Computed values

With r²SCAN+rVV10, we obtain for amorphous Zn₀.₇₄Mg₀.₁₅Ge₀.₁₁Ox (remark: a learned potential made the glass) a Cahill-Pohl minimum thermal conductivity at room temperature of 0.98 W m-1 K-1, a glass-limit thermal conductivity from Cahill's formula for T ≫ ΘD of 1.1 W m-1 K-1, a compressional wave velocity of 5.36 km s⁻¹ and a transverse sound velocity of 2.64 km s⁻¹.

With r²SCAN, we obtain for SrMg₄Ag [Pmma] an incompressibility of 35 GPa.

Calculations on Sc3AlN2 [P63/mmc] with phonons alone in r²SCAN, at 300 K yield a conduction-electron mean free path at room temperature calculated with r2SCAN plus any correction for spin-orbit interaction of 6.3 nm and an intrinsic (phonon-limited) resistivity ρe-ph at room temperature (r²SCAN plus SOC correction, if any) of 30.07 micro-ohm cm.

With r²SCAN, we obtain for HfZrRh₂Sb₂ [R3m] a 298 K rms displacement ⟨u_c²⟩^(1/2) of antimony atoms of 0.063 angstrom and an rms vibrational amplitude of antimony in a direction perpendicular to c at 298 K of 0.063 angstrom.

Calculations on Mg4Zn3O7 [R3m] (-4.5% biaxial strain in the (11-20) plane) with GGA-PBEsol yield a calculated smallest valence-to-conduction band gap at the same k-point of 2.541 eV.

With r²SCAN, we obtain for Sr2Pd4ZnSn3 [P-4m2] a bare Drude plasma energy of 4.68 eV, a minimum unscreened plasma energy over polarizations of 3.80 eV, a lowest plasmon energy ħω_pl of 11.33 eV, a negative of the ratio of the real to the imaginary part of the permittivity at 633 nm of 0.86, a solar absorptance at zero transmittance of 33 % and a daylight transmission at 10 nm thickness of 41 %.

Calculations on n-type conduction in SiS₂ [P2₁/c] with r²SCAN + SOC yield a Seebeck coefficient S at T = 600 K and doping concentration 1e+18 cm⁻³ of -569 μV K⁻¹, a Seebeck coefficient S at T = 600 K and doping concentration 1e+19 cm⁻³ of -375 μV K⁻¹, a Seebeck coefficient S at T = 600 K and doping concentration 1e+20 cm⁻³ of -210 μV K⁻¹ and a Seebeck coefficient S at T = 600 K and doping concentration 1e+21 cm⁻³ of -109 μV K⁻¹.

With SCAN, we obtain for M'-LuTaO4 [P2/c] (+1.5% biaxial strain in the (010) plane) a conduction-band effective mass of 2.01 mₑ.

With r²SCAN+rVV10, we obtain for Tl₂BaNbBr₈ [P2/m] an effective mass of electrons at an angle of 10° to the normal of the (100) plane of 1.6 mₑ, a me* at 10° from c of 3.0 mₑ and an electron effective mass me* along the b direction of 5.3 mₑ.

Calculations on p-type carriers in BaLaAuTe₃ [Cmcm] with r²SCAN + SOC (remark: The undoped crystal's own electrons and holes change the coefficient by 10 μV/K or more up to 10¹⁸ per cm³ at 900 K, and the second set's often at heavier doping and lower temperature too. Those values hang on the gap, and on giving electrons and holes the same relaxation time. r2SCAN usually makes a gap too narrow. HSE06 gives these bands a gap of 1.17 eV) yield a peak relaxation-time-normalized power factor at room temperature of 4.0 ×10¹⁰ W/(m K² s), a peak relaxation-time-normalized power factor at 600 K of 12 ×10¹⁰ W/(m K² s) and a peak relaxation-time-normalized power factor at 900 K of 20 ×10¹⁰ W/(m K² s).

With r²SCAN, we obtain for CaScAgIn [F-43m] a shear modulus G of 21.7 GPa, a Young modulus of 58.0 GPa, a Poisson ratio (ν) of 0.33, a density ρ of 5.40 g/cm3, a bulk modulus of elasticity of 58.1 GPa and a universal anisotropy index A^U of 3.3.

Calculations on Re₃As₇ [Im-3m] with r²SCAN yield a C11 of 269 GPa, a C12 of 124 GPa and a C44 of 103 GPa.

Calculations on CdIn3AsSe4 [P3m1] with HSE yield a smallest HSE06 direct gap between the first and second conduction bands near the band edge (up to 5 eV) of 1.25 eV.

Calculations on Bi₄B₆O₁₅ [C2/c] with r²SCAN+rVV10 yield a shear modulus G of 69 GPa and a Young modulus of 178 GPa.

Calculations on Zn2SnTe3Se [Cm] with PET-MAD-S 1.6 (machine-learned potential) yield a volume per atom of 30.6 Å^3/atom.

Calculations on CuAgMnSiTe₄ [I-4] (keeping the CuAgHgSiTe₄ lattice) with DFT-LDA yield a magnetic moment per atom of 0.62 μ_B/atom.

Calculations on Li2Fe(PO4)2 [P-1] with r²SCAN+U yield a zz component of the Li electric-field-gradient tensor in its principal axis system of -0.097 ×10²¹ V/m², an EFG asymmetry (Li) of 0.46, an abs(CQ) for Li of 0.094 MHz, a position of the highest-frequency peak in the lithium NQR spectrum of 0.049 MHz, a zz component of the Fe electric-field-gradient tensor in its principal axis system of 1.57 ×10²¹ V/m² and an EFG asymmetry (Fe) of 0.92.

Calculations on an orthorhombic PtSi(001) slab [Pnma] (slab thickness = 5.9 Å) with r²SCAN yield an electronic density of states near the Fermi level (within about 0.2 eV) of 0.496 states/eV per atom.

Calculations on Pb2U3S8 [C2/m] with r²SCAN+rVV10 yield a saturation magnetisation μ_0M_s of 0.19 T and a Fermi-level spin polarization of 100 %.

With r²SCAN with HSE06 band edges, we obtain for an Al-on-Zr substitution in Zr₃O₃N₂ [Cmcm] (4c (0, 0.19, 0.25)) (remark: further charges may be stable) a photoluminescence linewidth at room temperature for recombination of a conduction-band electron with the defect in charge state 0 of 0.59 eV.

With r²SCAN, we obtain for Sc₂MgC [P6₃/mmc] an ε2^inter(0.5 eV) of 85, an ε2^inter(0.75 eV) of 69, an ε2^inter(1 eV) of 30, an ε2^inter(1.25 eV) of 13, an ε2^inter(1.5 eV) of 9.8 and an ε2^inter(2 eV) of 10.

With r²SCAN, we obtain for Sr₃In₅ [Cmcm] an electron–phonon mass-enhancement parameter λ of 0.23, a proportion of the total e-ph coupling strength λ carried by the three lowest-lying branches of 9 %, a Tc of 0.00 K, an anisotropic Tc of 0.00 K, a renormalized Sommerfeld coefficient γ0(1 + λep) of 6.7 mJ/(K² mol of formula units) and a spin-summed Fermi-level DOS of 0.29 per eV per atom.

With r²SCAN + SOC, we obtain for Cu₂ZrTe₂Se [C2/m] (remark: The undoped crystal's own electrons and holes change the coefficient by 10 μV/K or more up to 10¹⁸ per cm³ at 300 K, up to 10¹⁹ at 600 K and up to 10²⁰ at 900 K, and the second set's often at heavier doping and lower temperature too. Those values hang on the gap, and on giving electrons and holes the same relaxation time. r2SCAN usually makes a gap too narrow. HSE06 gives these bands a gap of 0.60 eV) a Seebeck coefficient α at room temperature without doping of 174 μV K⁻¹, a Seebeck coefficient α at 600 K without doping of 86 μV K⁻¹ and a Seebeck coefficient α at 900 K without doping of 59 μV K⁻¹.

Calculations on Ti₄RuAg [P4/mmm] with r²SCAN yield an ε1 at 633 nm of 4.0 and an imaginary part of the dielectric constant at a wavelength of 633 nm of 33.